Simulation summary

DFT (r2SCAN) run on Zr6RuIn (R-3) finished: states at the Fermi level = 1.04 per eV per atom
DFT (r2SCAN) run on tetragonal CaPd2InGa intermetallic (P4/nmm) finished: states at the Fermi level = 0.46 per eV per atom
DFT (r2SCAN) run on tetragonal LaZrTiIr2 intermetallic (I-4m2) finished: states at the Fermi level = 0.80 per eV per atom
DFT (r2SCAN) run on monoclinic GdYW2Si2C (Cm) finished: states at the Fermi level = 0.25 per eV per atom
DFT (r2SCAN) run on trigonal TiVGeN (P-3m1) finished: states at the Fermi level = 0.60 per eV per atom
DFT (r2SCAN) run on hexagonal HfNi2Zn3 intermetallic (P6/mmm) finished: states at the Fermi level = 0.69 per eV per atom
r2SCAN+rVV10 run on tetragonal Y4SnTe3 (yttrium tin telluride) (I4/mmm) finished: states at the Fermi level = 0.39 per eV per atom
DFT (r2SCAN) run on Ca3RhIn2 (C2/c) finished: states at the Fermi level = 0.42 per eV per atom
DFT (r2SCAN) run on orthorhombic CaBi2IrO8 (calcium bismuth iridium oxide) (Cmmm) finished: states at the Fermi level = 0.11 per eV per atom
DFT (r2SCAN) run on rutile-type rhodium dioxide finished: states at the Fermi level = 0.44 per eV per atom
DFT (r2SCAN) run on rhombohedral Li3Pd3Al2 intermetallic (R3m) finished: states at the Fermi level = 0.33 per eV per atom
r2SCAN+rVV10 run on monoclinic CaLa5Sb6 (calcium lanthanum antimonide) (C2/m) finished: states at the Fermi level = 0.41 per eV per atom
DFT (r2SCAN) run on tetragonal Y5Ga2B8 (yttrium gallium boride) (P4/mbm) finished: states at the Fermi level = 0.41 per eV per atom
DFT (r2SCAN) run on tetragonal MgIr2Ga intermetallic (P4/mmm) finished: states at the Fermi level = 0.22 per eV per atom
DFT (r2SCAN) run on monoclinic LaIrC2 (lanthanum iridium carbide) (Cc) finished: states at the Fermi level = 0.15 per eV per atom
DFT (r2SCAN) run on tetragonal MgZr2In intermetallic (I4/mmm) finished: states at the Fermi level = 0.72 per eV per atom
DFT (r2SCAN) run on hexagonal AgNiSe2 (silver nickel selenide) (P63/mmc) finished: states at the Fermi level = 0.44 per eV per atom
DFT (r2SCAN) run on orthorhombic YPdIn intermetallic (Pnma) finished: states at the Fermi level = 0.49 per eV per atom
r2SCAN+rVV10 run on hexagonal NaSnSb (sodium tin antimonide) (P63mc) finished: states at the Fermi level = 0.027 per eV per atom
r2SCAN+rVV10 run on orthorhombic AuSn2Sb2 (gold tin antimonide) (Pbam) finished: states at the Fermi level = 0.43 per eV per atom
DFT (r2SCAN) run on orthorhombic Sr4CuAgN2 (strontium copper silver nitride) (Amm2) finished: states at the Fermi level = 0.094 per eV per atom
r2SCAN+U+rVV10 run on monoclinic Cr(SO4)2 (C2/m) finished: states at the Fermi level = 0.20 per eV per atom
DFT (r2SCAN) run on tetragonal GdB4 (gadolinium tetraboride) (P4/mbm) finished: states at the Fermi level = 0.097 per eV per atom
DFT (r2SCAN) run on tetragonal MgPd9Ga2 intermetallic (P4/mmm) finished: states at the Fermi level = 0.89 per eV per atom
DFT (r2SCAN) run on tetragonal BaAg2Sn2 intermetallic (I4/mmm) finished: states at the Fermi level = 0.35 per eV per atom
DFT (r2SCAN) run on trigonal LaYPt2Si2 (lanthanum yttrium platinum silicide) (P-3m1) finished: states at the Fermi level = 0.70 per eV per atom
DFT (r2SCAN) run on La9Co2In3 (P-3m1) finished: states at the Fermi level = 0.84 per eV per atom
DFT (r2SCAN) run on HfZrGe (I4/mmm) finished: states at the Fermi level = 0.61 per eV per atom
DFT (r2SCAN) run on ScHfZrCu (P4mm) finished: states at the Fermi level = 1.00 per eV per atom
DFT (r2SCAN) run on tetragonal Mg2RhGe2 (magnesium rhodium germanide) (P4/mbm) finished: states at the Fermi level = 0.18 per eV per atom
DFT (r2SCAN) run on HfCo4Al8 (I4/mmm) finished: states at the Fermi level = 0.49 per eV per atom
DFT (r2SCAN) run on orthorhombic Zr2Au3Al5 intermetallic (Cmc21) finished: states at the Fermi level = 0.26 per eV per atom